DFT results

[r2SCAN] LiCu(BF4)F2 [Ama2] (remark: the magnetic order is undecided): largest atomic moment = 0.75 μB, magnetisation = 0.09 T, lead of parallel spins over the best other order = 0.0 meV per magnetic atom
[r2SCAN+U] FeF2 [Fm-3m]: largest atomic moment = 3.59 μB, magnetisation = 0.00 T, lead of parallel spins over the best other order = -10 meV per magnetic atom; vs measured: FeF2 (P42/mnm): ordered moment = 4 μB (for Fe, 23 K); FeF2 (amorphous): saturation moment per atom = 1.3 μB (film, approximate; saturated at high field, below 21 K, magnetization)